{"compound": "monoclinic BaSr5S6", "space_group": "No. 12", "system": "hole-type charge carriers", "method": "HSE06 + SOC", "Seebeck coefficient at 300 K (doping 1e+18 per cm³) [μV/K]": 542, "Seebeck coefficient at 300 K (doping 1e+19 per cm³) [μV/K]": 346, "Seebeck coefficient at 300 K (doping 1e+20 per cm³) [μV/K]": 168, "Seebeck coefficient at 300 K (doping 1e+21 per cm³) [μV/K]": 73}
{"compound": "Cu2HgSiS4", "space_group": "I-42m", "system": "electrons", "method": "HSE06 + SOC", "Seebeck coefficient at 300 K (doping 1e+18 per cm³) [μV/K]": -302, "Seebeck coefficient at 300 K (doping 1e+19 per cm³) [μV/K]": -128, "Seebeck coefficient at 300 K (doping 1e+20 per cm³) [μV/K]": -37}
{"compound": "rock-salt aluminum nitride", "system": "hole-type charge carriers", "method": "HSE06 + SOC", "Seebeck coefficient at 300 K (doping 1e+18 per cm³) [μV/K]": 636, "Seebeck coefficient at 300 K (doping 1e+19 per cm³) [μV/K]": 438, "Seebeck coefficient at 300 K (doping 1e+20 per cm³) [μV/K]": 246, "Seebeck coefficient at 300 K (doping 1e+21 per cm³) [μV/K]": 85}
{"compound": "orthorhombic tantalum nickel sulfide", "space_group": "No. 63", "system": "hole-type charge carriers", "method": "r2SCAN + SOC", "remark": "The undoped crystal's own electrons and holes change the coefficient by 10 μV/K or more up to 10²⁰ per cm³ at 300 K, up to 10²⁰ at 600 K and up to 10²¹ at 900 K, and the second set's often at heavier doping and lower temperature too. Those values, of which some even have their sign reversed, hang on the gap, and on giving electrons and holes the same relaxation time. r2SCAN usually makes a gap too narrow. HSE06 gives these bands a gap of 0.46 eV", "Seebeck coefficient at 300 K (doping 1e+18 per cm³) [μV/K]": -4, "Seebeck coefficient at 300 K (doping 1e+19 per cm³) [μV/K]": 4, "Seebeck coefficient at 300 K (doping 1e+20 per cm³) [μV/K]": 65}